| Crystal | Space group | Theory | Heat capacity at constant pressure at 300 K by a learned potential [J/(mol K)] |
|---|---|---|---|
| Cs2LiScBr6 | Fm-3m | PET-OMAD, quasi-harmonic to first order, at constant pressure (on a structure that the potential relaxed and DFT didn't) | 260 |
| MgAlHf2N4 | I-4m2 | PET-OMAD, quasi-harmonic to first order, at constant pressure (on a structure that the potential relaxed and DFT didn't) | 152.8 |